1. orthorhombic La3CoSnO8 (lanthanum cobalt tin oxide) [#63]: r2SCAN total magnetic moment 0.00 μB per formula unit
2. orthorhombic Be3In2O4 (beryllium indium oxide) [#35]: r2SCAN magnetic moment 0.00 μB/formula unit
3. monoclinic AuVSe3 (gold vanadium selenide) [#6]: r2SCAN+rVV10 (remark: the magnetic order is undecided) total spin moment 1.0 μB/formula unit
4. monoclinic CaCu(CO3)2 [#14]: r2SCAN (remark: the magnetic order is undecided) magnetic moment 1.0 μB per formula unit
5. tetragonal Sr3CoO5 (strontium cobalt oxide) [#140]: r2SCAN net magnetic moment 0.00 μB/formula unit
6. trigonal MnFe2 intermetallic [#164]: PBEsol (remark: another spin order may be lower) total spin moment per formula unit 5.00 μB
7. OsReCN3 [P21]: r2SCAN total magnetic moment 0.00 μB per formula unit
8. orthorhombic WMnO4 (tungsten manganese oxide) [#65]: HSE06 magnetic moment per formula unit 0.00 μB